With r²SCAN, we obtain for tetragonal V5Si3 (I4/mcm, No. 140) a volume of the unit cell of 410.9 Å³ and a number of atoms in the cell of 32.